| crystal | space group | case | functional | remark | result |
|---|---|---|---|---|---|
| BaLa₂N₂ | I4/mmm, #139 | fixed BaY₂N₂ cell | r2SCAN | - | mean nearest-neighbour distance 2.632 Å; mean La-site bond distance (CN = 4) 2.383 Å |
| C₈H₇NSe₂ | P2₁, #4 | - | rVV10 | - | formation energy 0.02 eV atom⁻¹ |
| Au₁₂Ga₂In₅ | C2/m, #12 | - | r2SCAN | - | N(EF) 0.25 per eV per atom |
| V9Mo | C2/m | - | r2SCAN | - | ρ_calc 6.73 g/cm^3 |
| AlCdPt₂ | P4/mmm, #123 | fixed Pt₂CdZn cell | HSE06 | - | theoretical band gap 0.00 eV |
| NiPt3 | R-3m | - | r2SCAN | - | shear modulus G 83 GPa; elastic modulus (E) 224 GPa |
| NiPd7B4 | Cm | - | HSE06 | - | DOS near EF (about ±0.4 eV) 0.211 states/eV per atom |
| UV3O10 | P-1 | - | HSE06 | - | theoretical band gap 2.29 eV |
| Nd2SiO5 | C2/c | - | HSE06 | 4f levels left out | theoretical band gap 6.27 eV |
| Co₇W | P6̄m2, #187 | T = 300 K | r2SCAN | - | cubic anharmonic force as a percentage of the harmonic force at classical thermal displacements 15; percent of heat-carrying phonon scattering due to four-phonon processes 9; percentage contribution of tunneling to thermal conductivity 3 |
| C₁₂H₂₂N₄O₁₀ | P1̄, #2 | - | r2SCAN+rVV10 | - | nearest-neighbour bond length d(H–O) 0.98 Å; nearest-neighbour bond length d(H–N) 1.04 Å; nearest-neighbour bond length d(C–H) 1.08 Å; nearest-neighbour bond length d(C–O) 1.25 Å |
| ZrFe | Pm-3m | - | r2SCAN | - | antiferromagnetic-to-paramagnetic transition temperature 357 K; TMF 507 K; TCW 428 K; spin-wave velocity along the slowest direction 38 km s⁻¹ |